Computed values

Formula; Space group; Theory; E_coh (SOC) [eV/atom]
Rb2OsF6; P-3m1; r²SCAN; 4.16
IrK3O6Zn2; C2/m; r²SCAN; 3.82